{"compound": "C9H13N3O", "space_group": "P-1", "method": "r2SCAN+rVV10", "cell volume [Å³]": 442.5, "number of atoms in the cell": 52, "volume per atom [Å³]": 8.510}
{"compound": "Nb3W4Mo", "space_group": "P4mm", "method": "PBEsol", "cell volume [Å³]": 130.0, "number of formula units Z": 1}
{"compound": "MgCdZn2Se2S2", "space_group": "C2", "method": "PBEsol", "cell volume (16 atoms) [Å³]": 366.4, "volume per atom [Å³]": 22.90}
{"compound": "Ga5N2As3", "space_group": "I-4m2", "method": "r2SCAN+D3(BJ)-ATM", "cell volume [Å³]": 345.4, "number of formula units Z": 2, "volume per atom [Å³]": 17.27}